DFT results

At the r2SCAN level, BaCuTe2O7 (Ama2) (at 300 K) shows a lattice thermal conductivity along the a axis of 6.5 W/m·K, a lattice thermal conductivity along [010] of 1.8 W/m·K and a κ_L along c of 4.8 W/m·K.